| Compound | Symmetry | Case | expt. | Functional | Remark | E_f [eV/atom] |
|---|---|---|---|---|---|---|
| monoclinic SbS₂ | C2/m, No. 12 | - | - | rev-vdW-DF2 | - | -0.35 |
| ThNi | Pnma | - | - | r2SCAN | - | -0.39 |
| monoclinic Co-Rh-Pt compound CoRh₂Pt₈ | C2/m, No. 12 | - | - | r2SCAN | - | -0.06 |
| Pd5PtGe3 | Amm2 | - | - | PET-OMat-S (machine-learned potential) | - | -0.52 |
| orthorhombic Nb-Co-Ir-Ni compound Nb₂CoIrNi₈ | Pmn2₁, No. 31 | SL with (m, n) = (2, 2) | - | PBEsol | - | -0.22 |
| orthorhombic Pr-Pt-Sn compound PrPtSn | Pnma, No. 62 | - | - | r2SCAN | - | -1.12 |
| tetragonal Ca₂La₂CuTi₃O₁₂ | P4/mmm, No. 123 | - | - | r2SCAN | - | -3.21 |
| monoclinic FeAsP | P2/m, No. 10 | - | - | HSE06 | - | -0.11 |
| hexagonal Ti-Mn-Fe compound Ti₂Mn₃Fe | P6₃/mmc, No. 194 | - | - | r2SCAN | - | -0.10 |
| monoclinic rubidium thallium copper chloride (Rb₃Tl₃CuCl₈) | C2/m, No. 12 | - | - | r²SCAN+U+rVV10 | - | -1.44 |
| Ho3CrB7 | Cmcm | - | - | r2SCAN | - | -0.69 |
| InAl4As3P2 | Imm2 | - | - | WC | doubtful: it includes the strain energy of another functional's geometry | -0.45 |
| T2-phase Nb₅GeB₂ | - | - | - | r2SCAN | - | -0.67 |
| tetragonal Y₄CGa₂ | I4/mmm, No. 139 | - | - | SCAN+rVV10 | doubtful: it includes the strain energy of another functional's geometry | -0.58 |
| trigonal Ga₂Al₄P₃As₃ | P3m1, No. 156 | - | - | LDA | - | -0.45 |
| Ta5AgIn4 | P4/mmm | - | - | SOGGA | - | 0.19 |
| tetragonal Ca-Au-Ag compound Ca₂AuAg | P4/mmm, No. 123 | - | - | r2SCAN | - | -0.55 |
| tetragonal barium silver scandium oxide (Ba₂AgScO₄) | P4/mmm, No. 123 | - | - | r2SCAN | - | -2.71 |
| PbGe3Se4 | Pm | - | - | r²SCAN+rVV10 | - | -0.30 |
| monoclinic Mn-Ir compound MnIr₂ | Cm, No. 8 | - | - | r2SCAN | - | -0.28 |
| tetragonal Cs₂CuAuCl₂Br₄ | I4/mmm, No. 139 | - | - | MACE-MPA-0 (machine-learned potential) | - | -1.14 |
| trigonal Rh-Pt-Sn compound RhPt₂Sn₂ | P-3m1, No. 164 | - | - | r²SCAN+SOC | - | -0.32 |
| orthorhombic BaP₆N₁₂H₄ | Fmm2, No. 42 | - | - | r2SCAN | - | -0.68 |
| HgIn4As4Se | R3m | - | - | HSE06 | doubtful: it includes the strain energy of another functional's geometry | -0.37 |
| rhombohedral PbBi₂Po₄ | R-3m, No. 166 | - | - | r²SCAN+rVV10 | - | -0.21 |
| CuAl2-type Fe₂B | - | - | formation enthalpy -71.2 kJ/mol (tetragonal) | PBE+D3 | - | -0.35 |
| monoclinic In₂Ge₂O₇ | - | - | - | HSE06 | - | -1.69 |
| rhombohedral gallium telluride (GaTe) | R3m, No. 160 | - | GaTe (C2/m): formation enthalpy -78 kJ/mol (298 K, calorimetry) | r²SCAN+rVV10 | doubtful: it includes the strain energy of another functional's geometry | -0.41 |
| rhombohedral Ru(CO)₃(BF₄)₂·3H₂O | R-3, No. 148 | - | - | r²SCAN+rVV10 | - | -1.81 |
| tetragonal Y-Ti-Al compound YTi₂Al₄ | I4/mmm, No. 139 | - | - | MACE-MPA-0 (machine-learned potential) | - | -0.44 |
| hexagonal Hf-Zr-Rh-Bi compound Hf₃Zr₃RhBi₂ | P-62m, No. 189 | - | - | r2SCAN | - | -0.50 |
| Zr3C2N | I4/mmm | - | - | MS-PBEl | - | -1.23 |